Computed values

Crystal  Symmetry  Case  Method  Remark  Result
Ga<sub>2</sub>SiSe  I-42d, No. 122  -  GAM  doubtful: it includes the strain energy of another functional's geometry  formation energy -0.2 eV/atom
RhFeZr<sub>4</sub>  I422, No. 97  -  r2SCAN  -  average volume per atom 20 Å3/atom
Co<sub>2</sub>Sr<sub>2</sub>O<sub>5</sub>  Pm, No. 6  -  r²SCAN+U  -  formation energy -2.1 eV/atom
Co–Nb–Fe metallic glass (73 at.% Co, 14 at.% Nb and 13 at.% Fe)  -  -  r2SCAN  a learned potential made the glass  density 8.73 g/cm³
Zn<sub>3</sub>Ag<sub>4</sub>La<sub>2</sub>  Fmmm, No. 69  -  r2SCAN  -  interband ε<sub>2</sub> at 0.5 eV 68; interband ε<sub>2</sub> at 0.75 eV 59; interband ε<sub>2</sub> at 1 eV 43; interband ε<sub>2</sub> at 1.25 eV 30; interband ε<sub>2</sub> at 1.5 eV 25; interband ε<sub>2</sub> at 2 eV 19
SnLa<sub>2</sub>O<sub>5</sub>  Pbam, No. 55  -  r2SCAN  -  K<sub>0</sub> 160 GPa
TcRb<sub>2</sub>I<sub>2</sub>Cl<sub>4</sub>  I4/mmm, No. 139  -  r²SCAN+rVV10  -  abs(m<sub>spin</sub>) on Tc (SOC) 2.07 μ_B
Nb<sub>2</sub>O<sub>14</sub>S<sub>3</sub>  Pna2<sub>1</sub>, No. 33  -  r2SCAN  -  ΔE<sub>hull</sub> 0.0 meV/atom; E<sub>coh</sub> 5.11 eV/atom; density 3.27 g/cm³
ZnNa<sub>2</sub>SiO<sub>4</sub>  Pc, No. 7  -  r2SCAN  -  root mean square displacement (RMSD) of Si along the crystallographic a axis at 298 K 0.078 angstrom; rms displacement of Si along the b axis at 298 K 0.077 angstrom; u<sub>rms</sub>,∥c(Si, 298 K) 0.076 angstrom; root mean square displacement (RMSD) of O along the crystallographic a axis at 298 K 0.107 angstrom; rms displacement of O along the b axis at 298 K 0.106 angstrom; u<sub>rms</sub>,∥c(O, 298 K) 0.099 angstrom
GaCoMnCr  F-43m, No. 216  -  r2SCAN  -  per-atom electron population of the occupied Cr(3d) states 5.1; Cr 3d-band center vs. E<sub>F</sub> (occupied states) -2.37 eV; per-atom electron population of the occupied Mn(3d) states 5.6; Mn 3d-band center vs. E<sub>F</sub> (occupied states) -2.61 eV; per-atom electron population of the occupied Co(3d) states 7.9; Co 3d-band center vs. E<sub>F</sub> (occupied states) -1.85 eV
NaTlCa2F8  Pmmm  -  r2SCAN  -  effective electron mass in the b direction 0.81 m0; conduction-band effective mass along a 0.84 m0; electron effective mass along c 1.7 m0
SbSe2  P-3m1  -  r²SCAN+rVV10  -  5s-projected local density of states at the Fermi level per eV per antimony atom 0.32; 5p-projected local density of states at the Fermi level per eV per antimony atom 0.051; 4p-projected local density of states at the Fermi level per eV per selenium atom 0.58
WZn<sub>2</sub>MgN<sub>4</sub>  I-42m, No. 121  -  r2SCAN  -  ordinary refractive index 2.367; index of refraction for c-polarized light 2.527
moganite (SiO<sub>2</sub>)  C2/c, No. 15  at 600 kelvin  r2SCAN  -  a-axis lattice thermal conductivity 3.9 W/(m K); lattice thermal conductivity along [010] 2.2 W/(m K); κ<sub>lat</sub> (c axis) 3.7 W/(m K)
NiCoSe<sub>3</sub>  R-3, No. 148  -  LAK  -  computed energy gap 0.0 eV
LuV2  P6/mmm  on the lattice of UV2  PBEsol  -  mean Fermi velocity ⟨v<sub>F</sub>⟩ 2.169 10⁵ m/s